Computed values

OsAl3 (P42/mnm), temperature: 300, mass of: Os, mass: 55.8 by Boltzmann equation in the hybrid HSE06, with Os's mass set to 55.8 => HSE06 Boltzmann-transport mean phonon thermal conductivity at 300 K with mass substitution on one element 11.40 W m-1 K-1, largest principal value of the HSE06 BTE lattice thermal conductivity tensor at 300 K after mass substitution on one element 12.11 W m-1 K-1, lattice thermal conductivity along the least conductive direction at 300 K (BTE, HSE06, atomic mass of one element changed) 9.98 W m-1 K-1, κ_ph along the most conductive direction divided by κ_ph along the least conductive at 300 K (Peierls–Boltzmann equation, HSE06, one element's mass artificially changed) 1.21, mean lattice thermal conductivity κ_l at 300 K from HSE06 Boltzmann transport, with all elements monoisotopic and one assigned a different mass 11.42 W m-1 K-1, mean relative phonon linewidth at 300 K (BTE, HSE06, one element's mass changed) 0.97 %
SrPbLa₂Ni₂Ru₂O₁₂ (R3), temperature: 300, mass of: Pb, mass: 87.6 by Boltzmann equation in the hybrid HSE06, with Pb's mass set to 87.6 (remark: without scattering by spins) => HSE06 Boltzmann-transport mean phonon thermal conductivity at 300 K with mass substitution on one element 1.16 W m-1 K-1, largest principal value of the HSE06 BTE lattice thermal conductivity tensor at 300 K after mass substitution on one element 1.17 W m-1 K-1, lattice thermal conductivity along the least conductive direction at 300 K (BTE, HSE06, atomic mass of one element changed) 1.14 W m-1 K-1, κ_ph along the most conductive direction divided by κ_ph along the least conductive at 300 K (Peierls–Boltzmann equation, HSE06, one element's mass artificially changed) 1.03, mean lattice thermal conductivity κ_l at 300 K from HSE06 Boltzmann transport, with all elements monoisotopic and one assigned a different mass 1.17 W m-1 K-1, κ_L along a at 300 K (HSE06 BTE, one element's mass changed) 1.17 W m-1 K-1